HSE06 + spin-orbit coupling predicts that p-type transport in tetragonal AgGaSiO4 (space group I-4) has a Seebeck coefficient (1e+18 cm⁻³ doping, 600 K) of 829 μV/K, a Seebeck coefficient (1e+19 cm⁻³ doping, 600 K) of 631 μV/K, a Seebeck coefficient (1e+20 cm⁻³ doping, 600 K) of 433 μV/K and a Seebeck coefficient (1e+21 cm⁻³ doping, 600 K) of 234 μV/K. r2SCAN + spin-orbit coupling gives p-type transport in orthorhombic YWB4 (space group Pbam) (remark: The undoped crystal's own electrons and holes change the coefficient by 10 μV/K or more up to 10¹⁸ per cm³ at 300 K, up to 10¹⁹ at 600 K and up to 10²⁰ at 900 K, and the second set's often at heavier doping and lower temperature too. Those values, of which some even have their sign reversed, hang on the gap, and on giving electrons and holes the same relaxation time. r2SCAN usually makes a gap too narrow. HSE06 gives these bands a gap of 0.44 eV) a Seebeck coefficient (1e+18 cm⁻³ doping, 600 K) of -2 μV/K, a Seebeck coefficient (1e+19 cm⁻³ doping, 600 K) of 141 μV/K, a Seebeck coefficient (1e+20 cm⁻³ doping, 600 K) of 223 μV/K and a Seebeck coefficient (1e+21 cm⁻³ doping, 600 K) of 95 μV/K. r2SCAN + spin-orbit coupling gives negative charge carriers (e⁻) in triclinic In2SiS3 (space group P-1) (remark: The undoped crystal's own electrons and holes change the coefficient by 10 μV/K or more up to 10¹⁸ per cm³ at 900 K, and the second set's often at heavier doping and lower temperature too. Those values hang on the gap, and on giving electrons and holes the same relaxation time. r2SCAN usually makes a gap too narrow. HSE06 gives these bands a gap of 1.02 eV) a Seebeck coefficient (1e+18 cm⁻³ doping, 600 K) of -595 μV/K, a Seebeck coefficient (1e+19 cm⁻³ doping, 600 K) of -399 μV/K, a Seebeck coefficient (1e+20 cm⁻³ doping, 600 K) of -208 μV/K and a Seebeck coefficient (1e+21 cm⁻³ doping, 600 K) of -70 μV/K. r2SCAN + spin-orbit coupling gives negative charge carriers (e⁻) in trigonal Li4P2S6 (space group P-3m1) a Seebeck coefficient (1e+18 cm⁻³ doping, 600 K) of -666 μV/K, a Seebeck coefficient (1e+19 cm⁻³ doping, 600 K) of -468 μV/K, a Seebeck coefficient (1e+20 cm⁻³ doping, 600 K) of -275 μV/K and a Seebeck coefficient (1e+21 cm⁻³ doping, 600 K) of -107 μV/K. r2SCAN + spin-orbit coupling predicts that p-type transport in orthorhombic RuB2 (remark: The undoped crystal's own electrons and holes change the coefficient by 10 μV/K or more up to 10²¹ per cm³ at 300 K, up to 10²¹ at 600 K and up to 10²¹ at 900 K, and the second set's often at heavier doping and lower temperature too. Those values, of which some even have their sign reversed, hang on the overlap, and on giving electrons and holes the same relaxation time. r2SCAN can close a real gap. HSE06 gives these bands no gap) has a Seebeck coefficient (1e+18 cm⁻³ doping, 600 K) of -1 μV/K, a Seebeck coefficient (1e+19 cm⁻³ doping, 600 K) of -1 μV/K, a Seebeck coefficient (1e+20 cm⁻³ doping, 600 K) of -1 μV/K and a Seebeck coefficient (1e+21 cm⁻³ doping, 600 K) of 1 μV/K. HSE06 + spin-orbit coupling gives p-type transport in orthorhombic ZrPdGe (space group Pnma) a Seebeck coefficient (1e+18 cm⁻³ doping, 600 K) of -18 μV/K, a Seebeck coefficient (1e+19 cm⁻³ doping, 600 K) of -16 μV/K, a Seebeck coefficient (1e+20 cm⁻³ doping, 600 K) of 3 μV/K and a Seebeck coefficient (1e+21 cm⁻³ doping, 600 K) of 67 μV/K. r2SCAN + spin-orbit coupling gives holes in Sr3Al2Sn2 (space group Immm) (remark: The undoped crystal's own electrons and holes change the coefficient by 10 μV/K or more up to 10²¹ per cm³ at 300 K, up to 10²¹ at 600 K and up to 10²¹ at 900 K, and the second set's often at heavier doping and lower temperature too. Those values, of which some even have their sign reversed, hang on the overlap, and on giving electrons and holes the same relaxation time. r2SCAN can close a real gap. HSE06 gives these bands no gap) a Seebeck coefficient (1e+18 cm⁻³ doping, 600 K) of -6 μV/K, a Seebeck coefficient (1e+19 cm⁻³ doping, 600 K) of -6 μV/K, a Seebeck coefficient (1e+20 cm⁻³ doping, 600 K) of -6 μV/K and a Seebeck coefficient (1e+21 cm⁻³ doping, 600 K) of -11 μV/K. r2SCAN + spin-orbit coupling gives holes in ScAuGe (space group P63mc) (remark: The undoped crystal's own electrons and holes change the coefficient by 10 μV/K or more up to 10²⁰ per cm³ at 300 K, up to 10²⁰ at 600 K and up to 10²⁰ at 900 K, and the second set's often at heavier doping and lower temperature too. Those values, of which some even have their sign reversed, hang on the overlap, and on giving electrons and holes the same relaxation time. r2SCAN can close a real gap. HSE06 gives these bands no gap) a Seebeck coefficient (1e+18 cm⁻³ doping, 600 K) of 4 μV/K, a Seebeck coefficient (1e+19 cm⁻³ doping, 600 K) of 5 μV/K, a Seebeck coefficient (1e+20 cm⁻³ doping, 600 K) of 11 μV/K and a Seebeck coefficient (1e+21 cm⁻³ doping, 600 K) of 31 μV/K. HSE06 + spin-orbit coupling gives p-type transport in monoclinic Ca(NH2)2 (space group P2_1/c) a Seebeck coefficient (1e+18 cm⁻³ doping, 600 K) of 782 μV/K, a Seebeck coefficient (1e+19 cm⁻³ doping, 600 K) of 584 μV/K, a Seebeck coefficient (1e+20 cm⁻³ doping, 600 K) of 387 μV/K and a Seebeck coefficient (1e+21 cm⁻³ doping, 600 K) of 197 μV/K. r2SCAN + spin-orbit coupling gives p-type transport in triclinic C8H8CaO8 (space group P-1) (remark: The holes are so heavy that they may hop rather than move in bands, which the calculation assumes) a Seebeck coefficient (1e+18 cm⁻³ doping, 600 K) of 741 μV/K, a Seebeck coefficient (1e+19 cm⁻³ doping, 600 K) of 543 μV/K, a Seebeck coefficient (1e+20 cm⁻³ doping, 600 K) of 343 μV/K and a Seebeck coefficient (1e+21 cm⁻³ doping, 600 K) of 134 μV/K. r2SCAN + spin-orbit coupling gives negative charge carriers (e⁻) in CsCl-type BaS a Seebeck coefficient (1e+18 cm⁻³ doping, 600 K) of -563 μV/K, a Seebeck coefficient (1e+19 cm⁻³ doping, 600 K) of -366 μV/K, a Seebeck coefficient (1e+20 cm⁻³ doping, 600 K) of -180 μV/K and a Seebeck coefficient (1e+21 cm⁻³ doping, 600 K) of -56 μV/K. HSE06 + spin-orbit coupling gives p-type transport in tetragonal CdP2 (space group I4_122) a Seebeck coefficient (1e+18 cm⁻³ doping, 600 K) of 579 μV/K, a Seebeck coefficient (1e+19 cm⁻³ doping, 600 K) of 382 μV/K, a Seebeck coefficient (1e+20 cm⁻³ doping, 600 K) of 194 μV/K and a Seebeck coefficient (1e+21 cm⁻³ doping, 600 K) of 56 μV/K.